{"compound": "orthorhombic InRh4Ta3", "space_group": "Pmma", "method": "r2SCAN", "number of electrons in occupied 5p states per In atom": 2.4, "mean energy of the filled indium 5p states measured from the Fermi level [eV]": -3.80}
{"compound": "Y3Mg2Ir3Zn", "space_group": "Amm2", "method": "r2SCAN", "number of electrons in occupied 4d states per Y atom": 2.2, "mean energy of the filled yttrium 4d states measured from the Fermi level [eV]": -2.70, "number of electrons in occupied 5d states per Ir atom": 8.4, "mean energy of the filled iridium 5d states measured from the Fermi level [eV]": -2.44, "number of electrons in occupied 3d states per Zn atom": 10, "mean energy of the filled zinc 3d states measured from the Fermi level [eV]": -7.22}
{"compound": "tetragonal SnLa4Te3", "space_group": "I4/mmm", "method": "r²SCAN+rVV10", "number of electrons in occupied 5d states per La atom": 2.1, "mean energy of the filled lanthanum 5d states measured from the Fermi level [eV]": -2.79, "number of electrons in occupied 4f states per La atom": 0.2, "mean energy of the filled lanthanum 4f states measured from the Fermi level [eV]": -1.97, "number of electrons in occupied 5s states per Sn atom": 1.4, "mean energy of the filled tin 5s states measured from the Fermi level [eV]": -7.01}
{"compound": "tetragonal AuHf2Sb3", "space_group": "P-4m2", "method": "r2SCAN", "number of electrons in occupied 5p states per Sb atom": 3.6, "mean energy of the filled antimony 5p states measured from the Fermi level [eV]": -2.97}
{"compound": "orthorhombic Au7Pd5Sr", "space_group": "Imm2", "method": "r2SCAN", "number of electrons in occupied 4d states per Pd atom": 9.4, "mean energy of the filled palladium 4d states measured from the Fermi level [eV]": -2.36, "number of electrons in occupied 5d states per Au atom": 9.8, "mean energy of the filled gold 5d states measured from the Fermi level [eV]": -3.97}
{"compound": "orthorhombic Bi2GaY5", "space_group": "Pnma", "method": "r²SCAN+rVV10", "number of electrons in occupied 4d states per Y atom": 2.0, "mean energy of the filled yttrium 4d states measured from the Fermi level [eV]": -1.76, "number of electrons in occupied 4s states per Ga atom": 1.2, "mean energy of the filled gallium 4s states measured from the Fermi level [eV]": -6.26, "number of electrons in occupied 4p states per Ga atom": 2.7, "mean energy of the filled gallium 4p states measured from the Fermi level [eV]": -1.46}
{"compound": "tetragonal Pd4NiSr2As3", "space_group": "P-4m2", "method": "r2SCAN", "number of electrons in occupied 3d states per Ni atom": 8.9, "mean energy of the filled nickel 3d states measured from the Fermi level [eV]": -1.66, "number of electrons in occupied 4d states per Pd atom": 9.3, "mean energy of the filled palladium 4d states measured from the Fermi level [eV]": -3.41, "number of electrons in occupied 4s states per As atom": 1.7, "mean energy of the filled arsenic 4s states measured from the Fermi level [eV]": -11.54}
{"compound": "monoclinic GaAl2P3O12", "space_group": "C2", "method": "r2SCAN", "number of electrons in occupied 3p states per P atom": 1.0, "VBM-referenced center of mass of the occupied P 3p partial DOS [eV]": -5.01, "number of electrons in occupied 2p states per O atom": 5.1, "VBM-referenced center of mass of the occupied O 2p partial DOS [eV]": -2.56}
{"compound": "triclinic VGa3Li2O8", "space_group": "P1", "method": "r2SCAN", "number of electrons in occupied 2p states per O atom": 4.9, "VBM-referenced center of mass of the occupied O 2p partial DOS [eV]": -2.16}
{"compound": "orthorhombic TaBi3O7", "space_group": "C222_1", "method": "r2SCAN", "number of electrons in occupied 6s states per Bi atom": 1.8, "VBM-referenced center of mass of the occupied Bi 6s partial DOS [eV]": -8.33, "number of electrons in occupied 6p states per Bi atom": 1.3, "VBM-referenced center of mass of the occupied Bi 6p partial DOS [eV]": -3.96, "number of electrons in occupied 5d states per Ta atom": 2.3, "VBM-referenced center of mass of the occupied Ta 5d partial DOS [eV]": -4.40}
{"compound": "tetragonal Pt9TaHf2", "space_group": "P4/mmm", "method": "r2SCAN", "number of electrons in occupied 5d states per Hf atom": 2.9, "mean energy of the filled hafnium 5d states measured from the Fermi level [eV]": -4.89, "number of electrons in occupied 5d states per Ta atom": 3.8, "mean energy of the filled tantalum 5d states measured from the Fermi level [eV]": -4.60, "number of electrons in occupied 5d states per Pt atom": 8.9, "mean energy of the filled platinum 5d states measured from the Fermi level [eV]": -4.68}
{"compound": "hexagonal AlRuHf", "space_group": "P-62m", "method": "r2SCAN", "number of electrons in occupied 5d states per Hf atom": 2.9, "mean energy of the filled hafnium 5d states measured from the Fermi level [eV]": -2.46, "number of electrons in occupied 4d states per Ru atom": 7.5, "mean energy of the filled ruthenium 4d states measured from the Fermi level [eV]": -2.41, "number of electrons in occupied 3p states per Al atom": 2.1, "mean energy of the filled aluminum 3p states measured from the Fermi level [eV]": -3.08}